Calculated properties

Q: What does GGA-PBEsol give for Cs₂RuCl₄Br₂ (#139)?
A: The bulk modulus is 12 GPa.

Task: estimate the r2SCAN+rVV10 result for C10H12N4O (P2/c).
Answer: bulk modulus 13 GPa